First-principles data

r²SCAN+SOC gives Rh(SO4)F [P-1] (remark: The undoped crystal's own electrons and holes change the coefficient by 10 μV/K or more up to 10¹⁸ per cm³ at 900 K, and the second set's often at heavier doping and lower temperature too. Those values hang on the gap, and on giving electrons and holes the same relaxation time. r2SCAN usually makes a gap too narrow. HSE06 gives these bands a gap of 3.23 eV) a undoped conductivity over relaxation time (best conducting, 900 K) of 0.0023 ×10¹⁸ per Ω m s, a undoped conductivity over relaxation time (second, 900 K) of 0.00048 ×10¹⁸ per Ω m s and a undoped conductivity over relaxation time (third, 900 K) of 0.00020 ×10¹⁸ per Ω m s.